crystal; symmetry; system; functional; remark; result
trigonal RbRaF6; P-3; -; mTASK; doubtful: the cells may differ in a second way, such as a distortion that only some of them made, so their differences needn't come from the stated change; DOS near EF (about ±0.4 eV) 0.929 states/eV per atom
orthorhombic Sc3Ir2Cu; Cmmm; neutral interstitial helium atom (He_i), relative to the pure elements, supercell of 24 atoms; HSE06; doubtful: it includes the strain energy of another functional's geometry; ΔEf 2.54 eV
LiCdInCl6; P-31c; -; r2SCAN; -; "number of electrons in occupied 4d states per Cd atom 10; occupied Cd 4d band center relative to the valence band maximum -6.66 eV; number of electrons in occupied 5s states per In atom 0.8; occupied In 5s band center relative to the valence band maximum -6.06 eV; number of electrons in occupied 5p states per In atom 1.4; number of electrons in occupied 3p states per Cl atom 5.6"
tetragonal AgAlSiTe4; I-4; -; HSE06; -; "high-frequency dielectric constant ε∞ 8.16; n 2.86; linear birefringence 0.015; reflectance in the transparent region below the gap 0.232; αel 35.7 Å³ per formula unit"
CoRhZnGe; F-43m; -; r2SCAN; -; "shear modulus μ 63.4 GPa; Young's modulus E 171 GPa; Poisson ratio (ν) 0.35; ρ 9.80 g/cm3; modulus of hydrostatic compression 185 GPa; universal elastic anisotropy index 0.40"
beta-Ga2O3; C2/m; Mo on Ga's site; r2SCAN; -; "(3+/2+) level relative to the valence band maximum 0.68 eV; (2+/+) level relative to the valence band maximum 1.41 eV; (+/0) level relative to the valence band maximum 2.39 eV"
monoclinic Rb4Te3Se; Pm; -; PBEsol; -; "longitudinal sound velocity vl (polycrystalline) 2.442 km s⁻¹; polycrystalline transverse sound velocity 1.419 km s⁻¹; Debye temperature (elastic) 141.2 K"
cubic UNi4Cu; F-43m; -; r2SCAN, with independent particles; -; "thin-film extinction coefficient (k) at λ = 248 nm 2.57; 248 nm refractive index (RI) of the film 1.92"
orthorhombic TaNbW14; Cmmm; -; r2SCAN; -; "real part ε1 of the complex permittivity for 633 nm light -0.90; ε2 at 633 nm 25"
rhombohedral Li4TaNb3O12; R3; -; r2SCAN; -; "average phonon frequency of the Li atoms 332 cm⁻¹; average phonon frequency of the Ta atoms 175 cm⁻¹; average phonon frequency of the Nb atoms 250 cm⁻¹; average phonon frequency of the O atoms 436 cm⁻¹"
orthorhombic Sn3O2; C222_1; -; r2SCAN+rVV10; -; "ρ 6.00 g/cm3; formation energy with respect to competing phases 45 meV/atom; cohesive energy Ec 4.35 eV/atom; total DOS at the Fermi energy 0.02 per eV per atom"
monoclinic K2Li4LaAcAs4; C2/m; -; SCAN+rVV10; -; directionally averaged hole effective mass (harmonic mean) 0.389 m0